PET-MAD-S 1.6 (machine-learned potential) predicts that Ba2PbF6 (Immm) has a volume of the unit cell of 341.8 Å³, a number of formula units Z of 2 and a volume per atom of 18.99 Å³. PBEsol gives 4H-BaRuO3 (P63/mmc) a conventional cell volume of 266.3 Å³, a number of atoms in the cell of 20 and a volume per atom of 13.32 Å³. PBEsol gives L10 CoNi a volume of the unit cell of 20.75 Å³ and a number of atoms in the cell of 2. r2SCAN gives powellite (CaMoO4) a unit-cell volume (Z = 4) of 311.0 Å³.